DFT results

ZnTiF₆ (space group Fm3̄m, no. 225) by DFT-r2SCAN → unit cell volume (32 atoms) 466.6 Å³, volume per atom 14.58 Å³